Computed values

PET-OMat-S (machine-learned potential) run on CoIn2SnBi (P3m1) finished: volume of the conventional unit cell (5 atoms) = 127.4 Å³, volume per atom = 25.49 Å³